| Compound | Symmetry | Functional | Unit cell volume [Å³] | Number of formula units Z |
|---|---|---|---|---|
| Mg2La3Ag | P4/mmm | PET-OMAD-S (machine-learned potential) | 172.1 | 1 |